First-principles data

Within DFT-r2SCAN, V3Cr2Ru3 (space group Immm) is found to have a resistivity–mean free path product along the worst axis of 50.6 ×10⁻¹⁶ Ω m².